* layered LiO₂V: a learned potential, quasi-harmonic to first order, at constant pressure, on a structure that the potential relaxed and DFT didn't heat capacity at constant pressure at 300 K by a learned potential 79.6 J/(mol K)
* AuLi₆Zn in Fm-3m: a learned potential, quasi-harmonic to first order, at constant pressure, on a structure that the potential relaxed and DFT didn't heat capacity at constant pressure at 300 K by a learned potential 185.6 J/(mol K)
* LaP₆Rh₆Sr₄ in Im-3m: a learned potential, quasi-harmonic to first order, at constant pressure, on a structure that the potential relaxed and DFT didn't heat capacity at constant pressure at 300 K by a learned potential 401 J/(mol K)
* Co3Ge7 in Im-3m: a learned potential, quasi-harmonic to first order, at constant pressure, on a structure that the potential relaxed and DFT didn't heat capacity at constant pressure at 300 K by a learned potential 238 J/(mol K)
* Cu₃P₂Zn in Pn-3m: a learned potential, quasi-harmonic to first order, at constant pressure, on a structure that the potential relaxed and DFT didn't heat capacity at constant pressure at 300 K by a learned potential 143.4 J/(mol K)
* Cr₂O₆W in P-31m: a learned potential, quasi-harmonic to first order, at constant pressure, on a structure that the potential relaxed and DFT didn't heat capacity at constant pressure at 300 K by a learned potential 161.1 J/(mol K)
* AuLiSn in Pnma: a learned potential, quasi-harmonic to first order, at constant pressure, on a structure that the potential relaxed and DFT didn't heat capacity at constant pressure at 300 K by a learned potential 72.0 J/(mol K)
* Na3GdMn2O6 in P-1: a learned potential, quasi-harmonic to first order, at constant pressure, on a structure that the potential relaxed and DFT didn't heat capacity at constant pressure at 300 K by a learned potential 251 J/(mol K)
* Pd₃Y₄ in I-43d: a learned potential, quasi-harmonic to first order, at constant pressure, on a structure that the potential relaxed and DFT didn't heat capacity at constant pressure at 300 K by a learned potential 172.9 J/(mol K)
* La6Al2As7 in R-3: PET-OMat, quasi-harmonic to first order, at constant pressure (on a structure that the potential relaxed and DFT didn't) heat capacity at constant pressure at 300 K by a learned potential 364 J/(mol K)
* Ge₂RhZr₆ in P-62m: a learned potential, quasi-harmonic to first order, at constant pressure, on a structure that the potential relaxed and DFT didn't heat capacity at constant pressure at 300 K by a learned potential 216.9 J/(mol K)
* Ge₆Ir₇Mg₄ in Im-3m: a learned potential, quasi-harmonic to first order, at constant pressure, on a structure that the potential relaxed and DFT didn't heat capacity at constant pressure at 300 K by a learned potential 405 J/(mol K)